Compound & Space group & Method & Remark & Result \\
\hline
alpha-cristobalite silica & No. 92 & BKS (force field) & - & unit-cell volume 158.1 Å³; number of formula units Z 4 \\
CuBiCl$_4$ & No. 12 & PBE+D3(BJ) & - & unit-cell volume (12 atoms) 302.6 Å³; volume per atom 25.22 Å³ \\
PtCu$_3$Ag$_2$ & No. 164 & OFR2 & - & unit-cell volume (Z = 1) 83.70 Å³ \\
LaNi$_4$Co & No. 65 & DFT-r2SCAN & - & unit-cell volume 170.2 Å³; number of formula units Z 2 \\
α-beryllium chloride & - & revPBE & it relaxed far from the starting structure & unit-cell volume (Z = 4) 491.8 Å³ \\
Fe$_3$Co$_4$Ga & No. 166 & DFT-r2SCAN & - & unit-cell volume (hexagonal axes, 24 atoms) 274.8 Å³ \\
MgPdPt & No. 44 & DFT-r2SCAN & - & unit-cell volume (6 atoms) 93.12 Å³ \\
δ-molybdenum mononitride & No. 186 & RPBE & - & unit-cell volume (Z = 8) 164.3 Å³ \\